| compound | space group | system | theory | remark | result |
|---|---|---|---|---|---|
| GaS on MoS2 | - | - | r2SCAN+rVV10 with HSE06 band edges | this method failed a lab check: barrier for holes | VBO (MoS2 − GaS) 0.582 eV |
| Y3MgIn2 | Cmmm | - | r2SCAN meta-GGA | - | shear elastic modulus 32.0 GPa; elastic modulus 80.9 GPa; transverse contraction ratio 0.27; ρ 5.40 g cm⁻³; K 57.4 GPa; universal elastic anisotropy (AU) 2.6 |
| Ta2Ru3Ga | P4/mmm, tetragonal | - | r2SCAN meta-GGA | - | 450 nm reflectance 52 %; 550 nm reflectance 52 %; 633 nm reflectance 50 %; 650 nm reflectance 50 % |
| Na2GeOsO6 | P1 | - | r2SCAN meta-GGA | - | shortest Ge–O distance 1.84 angstrom; shortest Os–O distance 1.86 angstrom; shortest Na–O distance 2.28 angstrom |
| Nb6SnS8 | P-3, trigonal | - | HSE06 hybrid DFT | - | DOS within ~0.4 eV of EF 0.160 states/eV per atom |
| chalcopyrite magnesium silicon arsenide | - | - | the study of doping limits (r2SCAN, against HSE06's band edges) | - | n-type doping limit below the CBM 0.08 eV; p-type Fermi-level pinning energy above the valence-band maximum 0.04 eV |
| ordered Mg0.25Hg0.25Zn0.5S | I-42m, tetragonal | Li substitutional on Hg (Li_{Hg}) | r2SCAN with HSE06 band edges | further charges may be stable | (0/−1) charge transition level above the VBM 0.39 eV; (0/−1) charge transition level below the CBM 2.28 eV |
| Sr4AsNTe | Cmcm, orthorhombic | - | r2SCAN+rVV10 | - | mean atoms-in-molecules (AIM) charge on Sr 1.40 e; mean atoms-in-molecules (AIM) charge on As -2.08 e; mean atoms-in-molecules (AIM) charge on N -2.00 e; mean atoms-in-molecules (AIM) charge on Te -1.54 e |
| HfTeSe | C2/m | at 6 GPa | r2SCAN+D3(BJ) | - | unit cell dimension a 13.68 angstrom; lattice constant b 3.738 angstrom; lattice parameter c 6.466 angstrom; ρ 8.662 g cm⁻³; mean nearest-neighbor separation 2.692 angstrom; min. Te–1NN distance 2.831 angstrom |
| La3Pt4Al7 | C2/m, monoclinic | - | r2SCAN meta-GGA | - | B0 106 GPa |
| PtIn6Bi2 | P-62m, hexagonal | - | r2SCAN+rVV10 | - | centroid of the occupied Bi 6s PDOS (EF = 0) -10.79 eV; number of electrons in occupied 6p states per Bi atom 3.1; centroid of the occupied Bi 6p PDOS (EF = 0) -3.03 eV |
| θ-Al2Cu | I4/mcm, tetragonal | Li substitutional on Al (Li_{Al}), 25% Li | r2SCAN meta-GGA | - | unit cell dimension a 5.990 angstrom; lattice parameter c 4.837 angstrom; average bond length at the dopant site (15 nearest neighbors) 2.921 angstrom; change in cell volume per atom 0.190 % |
| HfMnO4 | P2/c, monoclinic | - | DFT (PBEsol) | not the ground state | B0 207 GPa |
| (1 0 3)-oriented Pd2SeI2 surface | I4_1/amd, tetragonal | - | r2SCAN+rVV10 | may be polar | γ_surf 0.44 J/m² |
| K5TlF6 | C2/m, monoclinic | - | r2SCAN shifted to the HSE06 gap | - | refractive index in the long-wavelength limit 1.52; optical dielectric constant 2.32; n(589 nm) 1.54; birefringence in the long-wavelength limit 0.000; birefringence at 589 nm 0.001; Abbe number 43 |
| Sc5TaIr6 | Immm, orthorhombic | - | r2SCAN meta-GGA | - | V/N 16.6 Å^3/atom |
| chromium silicon telluride | R-3, rhombohedral | - | HSE06+D3(BJ) | - | V/N 25.6 Å^3/atom |
| LiNb8O10 | I4_1/amd, tetragonal | - | r2SCAN meta-GGA | - | unscreened plasma energy of the conduction electrons 1.74 eV; smallest principal Drude plasma energy ħω_p 1.22 eV; lowest-energy plasmon 13.32 eV; solar absorptivity of the opaque material 65 %; daylight transmittance of a 10 nm film 48 %; hyperbolic window width 0.00 eV |
| Hf3NbRh2 | P4/mmm, tetragonal | - | r2SCAN meta-GGA | - | worst-axis resistivity scaling figure of merit ρ0 × λ 39.9 ×10⁻¹⁶ Ω m² |
| Na3La2US6 | C2/m | - | r2SCAN meta-GGA | - | Bader volume averaged over Na sites 9.8 Å³; Bader volume averaged over La sites 21.1 Å³; Bader volume averaged over U sites 21.6 Å³; Bader volume averaged over S sites 34.7 Å³ |
| BaAgAu2Sn | I-4m2, tetragonal | - | r2SCAN meta-GGA | - | perceptual lightness L* 83; CIELAB a* -2; CIE 1976 b* coordinate 12; CIELAB chroma C* 12 |
| CuAu6Ga | I4/mmm, tetragonal | - | r2SCAN meta-GGA | - | shortest Au–Ga distance 2.71 angstrom; shortest Cu–Au distance 2.71 angstrom; Au–Au nearest-neighbor distance 2.91 angstrom |
| Ga2SeTe2 | R-3m, rhombohedral | - | r2SCAN+rVV10 | doubtful: it relaxed to a cell whose proportions differ from the given one's by over 8% | V/N 25.5 Å^3/atom |
| Ra2MnUO6 | Fm-3m, cubic | - | r2SCAN+U | - | Curie point 35 K; mean-field ordering temperature 42 K; Curie–Weiss temperature 42 K; bandwidth of spin-wave excitations 7.8 meV |